DFT results

With PBEsol, we obtain for ZrTa2C3 in P-3m1 (wavelength: 633, thickness: 10) a b* color value (+ yellow, − blue) of 5, a C*<sub>ab</sub> of 17, a solar absorptance of a flat surface of 42 %, a visible light transmittance of a film 10 nm thick of 56 %, a hyperbolic window width ΔE of 0.00 eV and a reflectance difference between polarizations at 633 nm of 3 points.